{"compound": "hydrogen interstitial at the PtSi(110)/Si₀.₅Ge₀.₅(111) interface", "system": "1.25·10¹⁴ at./cm²", "method": "HSE", "remark": "another sort of site lies lower; an idealized interface; the same calculation in r2SCAN failed its lab check", "energy change on moving from the main interface site to an interstitial site in the interior of Si₀.₅Ge₀.₅ [eV]": 1.65, "energy difference, interfacial interstitial minus principal interface site [eV]": 0.00, "energy change on moving from the main interface site to an interstitial site in the interior of PtSi [eV]": 1.58}
{"compound": "C49-TiSi₂(131) contact to Si(111) with interstitial fluorine at the interface", "system": "1.3·10¹⁴ at./cm²", "method": "r²SCAN", "remark": "another sort of site lies lower; a lone dopant may differ; an idealized interface; this method failed its lab check", "energy of an interstitial in bulk Si relative to the main interface site [eV]": 1.50, "energy difference, interfacial interstitial minus principal interface site [eV]": 0.00, "relative energy of the impurity substituting for Si at the interface, referenced to the main interface site [eV]": -0.15, "interstitial site energy inside C49-TiSi₂, referenced to the main interface site [eV]": 3.67, "ΔE(X_Si, bulk C49-TiSi₂), referenced to the main interface site [eV]": 1.98}
{"compound": "Ga in place of Al or In at the interface of In0.5Al0.5As on InP(001)", "system": "1.43×10¹⁴ per cm²", "method": "r²SCAN", "E(In site, bulk In₀.₅Al₀.₅As) − E(main interface site) [eV]": 0.07}
{"compound": "Bi in place of Ge or Si at the interface of Ge on Si(111)", "system": "1.95×10¹⁴ per cm²", "method": "r²SCAN", "energy on the substitutional site in the interior of Ge relative to the main interface site [eV]": 0.19}
{"compound": "Ni in place of Co at the interface of CoSi2(111) on Si(111), type B", "system": "1.95×10¹⁴ per cm²", "method": "r²SCAN", "remark": "the contact is strongly strained; an idealized interface; this method failed its lab check", "energy of an interstitial in bulk Si relative to the main interface site [eV]": 1.62, "E_rel (Co site, CoSi₂ atomic layer 2, main interface site = 0) [eV]": 0.00, "E(Co site, bulk CoSi₂) − E(main interface site) [eV]": -0.53}
{"compound": "nitrogen substituted for antimony at the interface of InAs grown on GaSb(001)", "system": "1.33·10¹⁴ at./cm²", "method": "HSE", "E(Sb site, bulk GaSb) − E(main interface site) [eV]": 0.27, "energy on the Sb site in the first atomic layer of GaSb relative to the main interface site [eV]": 0.00}
{"compound": "Ir in place of Ni at the interface of NiSi2(001) on Si(001)", "system": "1.69×10¹⁴ per cm²", "method": "r²SCAN", "remark": "an idealized interface; this method failed its lab check", "energy on the substitutional site in the interior of Si relative to the main interface site [eV]": 2.10, "energy on the Ni site in the first atomic layer of NiSi₂ relative to the main interface site [eV]": 0.31, "energy on the Ni site in the third NiSi₂ atomic layer relative to the main interface site [eV]": 0.00, "E(Ni site, bulk NiSi₂) − E(main interface site) [eV]": -0.15}
{"compound": "Sn substituting for Ge or Si at the Ge/Si(001) heterointerface", "system": "1.69·10¹⁴ at./cm²", "method": "HSE", "energy on the substitutional site in the interior of Si relative to the main interface site [eV]": 0.04, "energy on the substitutional site in the first atomic layer of Si relative to the main interface site [eV]": 0.01, "energy for Ge-site substitution in the second atomic layer of Ge with respect to the main interfacial site [eV]": 0.00, "energy on the substitutional site in the interior of Ge relative to the main interface site [eV]": 0.00}
{"compound": "cadmium substituted for gallium at the interface of InAs grown on GaSb(001)", "system": "1.33·10¹⁴ at./cm²", "method": "r²SCAN", "E(Ga site, bulk GaSb) − E(main interface site) [eV]": 0.03, "E(Ga site, 8th atomic layer of GaSb) − E(main interface site) [eV]": 0.03, "relative energy for Ga-site substitution in the fourth GaSb atomic layer (main interface site = 0) [eV]": 0.03, "E_rel (Ga site, GaSb atomic layer 2, main interface site = 0) [eV]": 0.00}
{"compound": "Ga_Si at the B-type NiSi₂/Si(111) interface", "system": "1.95·10¹⁴ at./cm²", "method": "HSE", "remark": "an idealized interface; the same calculation in r2SCAN failed its lab check", "energy on the substitutional site in the interior of Si relative to the main interface site [eV]": 0.92, "energy for Si-site substitution in the third atomic layer of Si with respect to the main interfacial site [eV]": 0.83, "energy on the Si site in the first atomic layer of NiSi₂ relative to the main interface site [eV]": 0.07, "energy on the Si site in the third NiSi₂ atomic layer relative to the main interface site [eV]": 0.00, "E(Si site, bulk NiSi₂) − E(main interface site) [eV]": -0.52}
{"compound": "interfacial Se occupying an Ge-or-Si site in the PtSi(110)/Si₀.₅Ge₀.₅(111) contact", "system": "1.25·10¹⁴ at./cm²", "method": "r²SCAN", "remark": "an idealized interface; this method failed its lab check", "E(Ge site, bulk Si₀.₅Ge₀.₅) − E(main interface site) [eV]": 1.74, "ΔE (replacing Ge in Si₀.₅Ge₀.₅ atomic layer 6, with respect to the main interface site) [eV]": 1.58, "energy on the Si site in the third Si₀.₅Ge₀.₅ atomic layer relative to the main interface site [eV]": 0.91, "energy on the Ge site in the first atomic layer of Si₀.₅Ge₀.₅ relative to the main interface site [eV]": 0.26, "energy on the Si site in the first atomic layer of PtSi relative to the main interface site [eV]": 0.00, "E_rel (Si site, PtSi atomic layer 2, main interface site = 0) [eV]": 0.03}
{"compound": "Be impurity on the Ga site at the Pt(311)/GaN(101̄0) interface", "system": "2.02·10¹⁴ at./cm²", "method": "r²SCAN", "remark": "an idealized interface; this method failed its lab check on Si and Ge", "E(Ga site, bulk GaN) − E(main interface site) [eV]": 1.33, "ΔE (replacing Ga in GaN atomic layer 6, with respect to the main interface site) [eV]": 1.16, "energy on the Ga site in the third GaN atomic layer relative to the main interface site [eV]": 0.69, "E_rel (Ga site, GaN atomic layer 2, main interface site = 0) [eV]": 0.34, "energy on the Ga site in the first atomic layer of GaN relative to the main interface site [eV]": 0.00}